Simulation summary

When a Sr-for-Hf substitution next to a Ta-for-Hf substitution (Sr_Hf–Ta_Hf) in ferroelectric orthorhombic hafnium dioxide is calculated with HSE06 hybrid DFT (remark: some electrons of Sr_Hf–Ta_Hf(-5) may be the host's own; Sr_Hf–Ta_Hf(-5) may not be converged), the net spin moment at charge -5 is 0 μ_B.